HfTiMoPd intermetallic (space group P4mm, no. 99) | r2SCAN+rVV10 | unit cell volume (Z = 1) 66.90 Å³
lithium bismuth chromium oxide (Li₄BiCr₃O₈) (space group R-3m, no. 166) | PBE+U | unit-cell volume (hexagonal axes) 499.2 Å³ | number of formula units Z 3
C3H6N8O (space group P21/c) | r2SCAN+rVV10 | conventional cell volume (72 atoms) 662.7 Å³
Pd₂Au intermetallic (space group I4/mmm, no. 139) | r2SCAN+SOC | conventional cell volume 94.14 Å³ | number of formula units Z 2
TlI (space group Fm-3m) | PET-OMat-S (machine-learned potential) | volume of the unit cell 361.0 Å³ | number of atoms in the cell 8 | volume per atom 45.13 Å³
beryllium chromium nitride (BeCrN₂) (space group R3m, no. 160) | GGA-PBEsol | volume of the conventional unit cell (hexagonal axes, Z = 3) 89.88 Å³ | volume per atom 7.490 Å³
hexagonal La2O3 (space group P-3m1) | BEEF-vdW | unit cell volume 84.30 Å³ | number of atoms in the cell 5
thorium hafnium antimonide (ThHfSb) (space group I4/mmm, no. 139) | r2SCAN meta-GGA | conventional cell volume (12 atoms) 320.8 Å³